We ran DFT (r2SCAN) on La2Cu3Zn5 [P-4m2] and found that its La 5d electron count per atom (filled states) is 2.7, its mean energy of the filled lanthanum 5d states measured from the Fermi level is -2.13 eV, its La 4f electron count per atom (filled states) is 0.2, its mean energy of the filled lanthanum 4f states measured from the Fermi level is -1.55 eV, its Cu 3d electron count per atom (filled states) is 9.8 and its mean energy of the filled copper 3d states measured from the Fermi level is -3.11 eV.

When O4SiSm2Te [Pbcm] is calculated with DFT (r2SCAN), the Te 5s electron count per atom (filled states) is 1.7, the occupied Te 5s band center relative to the valence band maximum is -10.57 eV, the Te 5p electron count per atom (filled states) is 4.6 and the occupied Te 5p band center relative to the valence band maximum is -1.79 eV.

We ran r²SCAN+rVV10 on AsSiTe2Zr2 [P-4m2] and found that its Zr 4d electron count per atom (filled states) is 3.1, its mean energy of the filled zirconium 4d states measured from the Fermi level is -3.03 eV, its Si 3p electron count per atom (filled states) is 2.7, its mean energy of the filled silicon 3p states measured from the Fermi level is -3.79 eV, its As 4s electron count per atom (filled states) is 1.5 and its mean energy of the filled arsenic 4s states measured from the Fermi level is -11.98 eV.

When BaIn5Ir [P4/mmm] is calculated with DFT (r2SCAN), the Ba 5p electron count per atom (filled states) is 5.9, the mean energy of the filled barium 5p states measured from the Fermi level is -13.16 eV, the Ir 5d electron count per atom (filled states) is 8.2, the mean energy of the filled iridium 5d states measured from the Fermi level is -2.32 eV, the In 5s electron count per atom (filled states) is 1.3 and the mean energy of the filled indium 5s states measured from the Fermi level is -5.17 eV.

When CeK3Se6Y2 [C2/m] is calculated with r²SCAN+rVV10, the K 3p electron count per atom (filled states) is 6.0, the occupied K 3p band center relative to the valence band maximum is -14.45 eV, the Ce 5d electron count per atom (filled states) is 1.7, the Ce 4f electron count per atom (filled states) is 1.2, the occupied Ce 4f band center relative to the valence band maximum is -0.25 eV and the Y 4d electron count per atom (filled states) is 1.7.

When ClI2Y2 [C2/m] is calculated with r²SCAN+rVV10, the Y 4d electron count per atom (filled states) is 1.9, the occupied Y 4d band center relative to the valence band maximum is -2.26 eV, the I 5p electron count per atom (filled states) is 5.3, the occupied I 5p band center relative to the valence band maximum is -4.04 eV, the Cl 3p electron count per atom (filled states) is 5.4 and the occupied Cl 3p band center relative to the valence band maximum is -5.82 eV.

When C7H7BO3 [Cc] is calculated with r²SCAN+rVV10, the O 2p electron count per atom (filled states) is 4.8 and the occupied O 2p band center relative to the valence band maximum is -3.78 eV.

When RhSnTa6 [Pm-3] is calculated with DFT (r2SCAN), the Ta 5d electron count per atom (filled states) is 4.0, the mean energy of the filled tantalum 5d states measured from the Fermi level is -2.34 eV, the Rh 4d electron count per atom (filled states) is 8.1, the mean energy of the filled rhodium 4d states measured from the Fermi level is -3.29 eV, the Sn 5s electron count per atom (filled states) is 1.2 and the mean energy of the filled tin 5s states measured from the Fermi level is -9.11 eV.

We ran r²SCAN+rVV10 on CaInSb [I4/mmm] and found that its In 5s electron count per atom (filled states) is 1.4, its mean energy of the filled indium 5s states measured from the Fermi level is -4.61 eV, its In 5p electron count per atom (filled states) is 1.9, its Sb 5s electron count per atom (filled states) is 1.7, its mean energy of the filled antimony 5s states measured from the Fermi level is -8.90 eV and its Sb 5p electron count per atom (filled states) is 4.2.

When C2H5ClZn [Pbca] is calculated with r²SCAN+rVV10, the Zn 3d electron count per atom (filled states) is 10, the occupied Zn 3d band center relative to the valence band maximum is -5.65 eV, the C 2p electron count per atom (filled states) is 3.5, the occupied C 2p band center relative to the valence band maximum is -3.37 eV, the H 1s electron count per atom (filled states) is 0.7 and the occupied H 1s band center relative to the valence band maximum is -4.34 eV.

We ran r²SCAN+rVV10 on CsHI3K [Cmcm] and found that its I 5p electron count per atom (filled states) is 5.5 and its occupied I 5p band center relative to the valence band maximum is -0.92 eV.

We ran DFT (r2SCAN) on As3PSc8Te4 [R-3m] and found that its P 3p electron count per atom (filled states) is 4.1, its mean energy of the filled phosphorus 3p states measured from the Fermi level is -3.60 eV, its Te 5s electron count per atom (filled states) is 1.7, its mean energy of the filled tellurium 5s states measured from the Fermi level is -12.32 eV, its Te 5p electron count per atom (filled states) is 4.7 and its mean energy of the filled tellurium 5p states measured from the Fermi level is -3.94 eV.